Simulation summary

Zn₆Se₅O (Pm), at the lattice parameters of Zn₆S₅O
functional: GGA-PBEsol
lowest zone-centre optic mode frequency (negative when imaginary): 10.06 cm⁻¹